Calculated properties

- K2CuGa3Se6 [C2/c, #15]: GGA-PBE unit cell volume 2632 Å³, number of formula units Z 8